DFT results

Crystal & Space group & Method & Density of states effective mass for electrons [m₀] & Effective density of states in the conduction band at room temperature [cm^-3] & gap to the next-higher conduction band [eV] & Effective mass (holes) [m₀] & Hole DOS mass mdh [m₀] & Hole effective density of states (Nv) at room temperature [cm^-3] \\
\hline
tetragonal thulium pyrogermanate & - & r²SCAN & 0.44 & 7.2e+18 & 1.12 & 13 & 12 & 1e+21 \\
BeBa2P2 & Ibam, #72 & r2SCAN+rVV10 & 0.47 & 8e+18 & 0.21 & 0.54 & 2.9 & 1.3e+20 \\